compound & space group & case & functional & result \\
\hline
GaVO4 & P-1 & (01-1) surface & r2SCAN+U & adsorption energy of H2O on a metal or metalloid ion -1.42 eV; adsorption energy of NH3 on a metal or metalloid ion -1.70 eV; adsorption energy of H2O on a metal or metalloid ion less that of NH3 0.27 eV \\
rhombohedral GaAlSSe$_{2}$ & R3m, No. 160 & - & r2SCAN+D3(BJ) & calculated band gap 2.01 eV \\
triclinic ReMo$_{5}$AuCa$_{17}$O$_{36}$ & P1, No. 1 & - & r2SCAN & net moment 0.00 μB/atom \\
triclinic TiCa$_{4}$N$_{4}$ & P-1, No. 2 & native nitrogen interstitial, in the growth regime where the defect forms most readily & r2SCAN with HSE06 band edges & formation energy with Fermi level at valence band top (charge -3) 8.41 eV \\